{"compound": "α-quartz GeO₂", "system": "pair made of phosphorus on the germanium site and silicon on the germanium site", "method": "HSE06 hybrid DFT", "remark": "P_Ge–Si_Ge(-1) has rearranged away from the named sites; the host may rearrange around P_Ge–Si_Ge(-1)", "metastable charge-state transition level (-/0) referenced to the VBM [eV]": 4.91, "metastable charge-state transition level (-/0) under the CBM [eV]": 0.56}
{"compound": "TaTi₂Mo₉", "space_group": "Immm", "method": "BEEF-vdW", "average DOS within approximately ±0.4 eV of the Fermi level [states/eV per atom]": 0.659, "enthalpy of mixing ΔH_mix from the Immm end members TiMo₃ and TaMo₃ [meV atom⁻¹]": -1.383}
{"compound": "Zn₂AlO₂N", "space_group": "Cmc2₁", "method": "r2SCAN meta-GGA", "spontaneous polarization [μC cm⁻²]": 101, "upper-bound estimate of the polarization reversal barrier Eb [meV atom⁻¹]": 136, "polar double-well depth (upper bound) [meV atom⁻¹]": 136, "upper bound on the ideal switching field [MV/cm]": 38.1, "energy of the nonpolar reference structure relative to the polar phase [meV atom⁻¹]": 136}
{"compound": "zircon-type CaCrO₄", "system": "lanthanum on the calcium site", "method": "r2SCAN with HSE06 band edges", "remark": "further charges may be stable; Its formation energy is below zero at every Fermi level, so either the crystal takes up this defect in bulk, or a competing phase that would limit it isn't listed", "zero-phonon line (ZPL) for hole capture at q = 0 [eV]": 2.63, "Franck-Condon shift dFC for capture of a hole by a center of charge 0 [eV]": 0.77, "mean phonon energy ħω for hole capture at q = 0 [meV]": 84, "Huang–Rhys factor (lower bound) for hole capture in the 0 charge state": 9.1, "classical barrier height Eb for nonradiative h⁺ capture at q = 0 [eV]": 1.12, "emission maximum assuming radiative hole capture by a center of charge 0 [eV]": 1.86}